Calculated properties

Q: What does r²SCAN give for Mg2CuSn in P2_1/m, monoclinic?
A: The product of resistivity and electron mean free path along the least favourable axis is 30.1 ×10⁻¹⁶ Ω m².

Q: What does r²SCAN give for Ag6Zn4Al in Cmcm, orthorhombic?
A: The product of resistivity and electron mean free path along the least favourable axis is 15.8 ×10⁻¹⁶ Ω m².

Task: estimate the r²SCAN result for Y3Rh2IrIn3 in P-62m.
Answer: product of resistivity and electron mean free path along the least favourable axis 28.5 ×10⁻¹⁶ Ω m²

Q: What does r²SCAN give for Ba3Zn3Bi in P6_3/m, hexagonal?
A: The product of resistivity and electron mean free path along the least favourable axis is 423 ×10⁻¹⁶ Ω m².

Q: What does r²SCAN+rVV10 give for V2WSe6 in C2/m, monoclinic?
A: The product of resistivity and electron mean free path along the least favourable axis is 631 ×10⁻¹⁶ Ω m².

Task: estimate the r²SCAN+rVV10 result for Tl3CdBr6 in P2_1/c, monoclinic.
Answer: product of resistivity and electron mean free path along the least favourable axis 137 ×10⁻¹⁶ Ω m²

Task: estimate the r²SCAN result for Ba8IrAgAu2 in P2/m, monoclinic.
Answer: product of resistivity and electron mean free path along the least favourable axis 53.7 ×10⁻¹⁶ Ω m²

Task: estimate the r²SCAN result for BaAg4Ge in Cmcm, orthorhombic.
Answer: product of resistivity and electron mean free path along the least favourable axis 44.1 ×10⁻¹⁶ Ω m²

Task: estimate the r²SCAN result for WRh4Pt4 in I4/mmm, tetragonal.
Answer: product of resistivity and electron mean free path along the least favourable axis 7.89 ×10⁻¹⁶ Ω m²

Q: What does r²SCAN give for Ca2Rh5ZnP2 in P4/mbm?
A: The product of resistivity and electron mean free path along the least favourable axis is 64.0 ×10⁻¹⁶ Ω m².

Task: estimate the r²SCAN result for CaMgGa in Pmmn, orthorhombic.
Answer: product of resistivity and electron mean free path along the least favourable axis 87.4 ×10⁻¹⁶ Ω m²

Task: estimate the r²SCAN result for Zr2Zn3In in Fmmm.
Answer: product of resistivity and electron mean free path along the least favourable axis 22.3 ×10⁻¹⁶ Ω m²

Task: estimate the r²SCAN result for La5Ge5Si2 in C2/m, monoclinic.
Answer: product of resistivity and electron mean free path along the least favourable axis 48.9 ×10⁻¹⁶ Ω m²

Q: What does r²SCAN+rVV10 give for La6Sb3TeSe2 in C2/m, monoclinic?
A: The product of resistivity and electron mean free path along the least favourable axis is 29.3 ×10⁻¹⁶ Ω m².

Task: estimate the r²SCAN result for LaYIr2Ga4 in Amm2, orthorhombic.
Answer: product of resistivity and electron mean free path along the least favourable axis 19.1 ×10⁻¹⁶ Ω m²

Q: What does r²SCAN give for Zr5AgSb3 in P6_3/mcm, hexagonal?
A: The product of resistivity and electron mean free path along the least favourable axis is 39.9 ×10⁻¹⁶ Ω m².

Task: estimate the r²SCAN result for Ca3Ag3Au in R-3, rhombohedral.
Answer: product of resistivity and electron mean free path along the least favourable axis 22.6 ×10⁻¹⁶ Ω m²

Q: What does r²SCAN give for Sr2PtIn in Amm2, orthorhombic?
A: The product of resistivity and electron mean free path along the least favourable axis is 47.8 ×10⁻¹⁶ Ω m².

Q: What does r²SCAN give for Ag4AuZn4 in I4/mmm, tetragonal?
A: The product of resistivity and electron mean free path along the least favourable axis is 9.72 ×10⁻¹⁶ Ω m².

Task: estimate the r²SCAN result for Sr2Ag7In12 in P-6, hexagonal.
Answer: product of resistivity and electron mean free path along the least favourable axis 27.3 ×10⁻¹⁶ Ω m²

Task: estimate the r²SCAN result for Y5Rh2Cu in I4/mcm.
Answer: product of resistivity and electron mean free path along the least favourable axis 32.4 ×10⁻¹⁶ Ω m²

Task: estimate the r²SCAN result for Ca2PtB10 in Pbam, orthorhombic.
Answer: product of resistivity and electron mean free path along the least favourable axis 275 ×10⁻¹⁶ Ω m²

Task: estimate the r²SCAN result for Sc2Ni12As7 in P-6, hexagonal.
Answer: product of resistivity and electron mean free path along the least favourable axis 57.7 ×10⁻¹⁶ Ω m²

Q: What does r²SCAN give for YSc2MgPt4 in R-3m, rhombohedral?
A: The product of resistivity and electron mean free path along the least favourable axis is 12.1 ×10⁻¹⁶ Ω m².

Task: estimate the r²SCAN result for SrFeAl4 in Pmma.
Answer: product of resistivity and electron mean free path along the least favourable axis 110 ×10⁻¹⁶ Ω m²

Q: What does r²SCAN give for V2RhPd2Pt in Pmc2_1, orthorhombic?
A: The product of resistivity and electron mean free path along the least favourable axis is 38.3 ×10⁻¹⁶ Ω m².

Task: estimate the r²SCAN result for MgZr3N in Cmcm.
Answer: product of resistivity and electron mean free path along the least favourable axis 47.4 ×10⁻¹⁶ Ω m²

Q: What does r²SCAN give for SrCuAl2Si in I4mm, tetragonal?
A: The product of resistivity and electron mean free path along the least favourable axis is 65.7 ×10⁻¹⁶ Ω m².

Task: estimate the r²SCAN result for NbCr2Ni9 in P4/mmm, tetragonal.
Answer: product of resistivity and electron mean free path along the least favourable axis 45.4 ×10⁻¹⁶ Ω m² and spin polarization of the current 30 %

Q: What does r²SCAN give for Sr2Pd6In in C2/m, monoclinic?
A: The product of resistivity and electron mean free path along the least favourable axis is 28.4 ×10⁻¹⁶ Ω m².

Task: estimate the r²SCAN result for Hf4PdGa3 in Pmm2, orthorhombic.
Answer: product of resistivity and electron mean free path along the least favourable axis 38.9 ×10⁻¹⁶ Ω m²

Task: estimate the r²SCAN result for W2Mo in Fmmm, orthorhombic.
Answer: product of resistivity and electron mean free path along the least favourable axis 9.51 ×10⁻¹⁶ Ω m²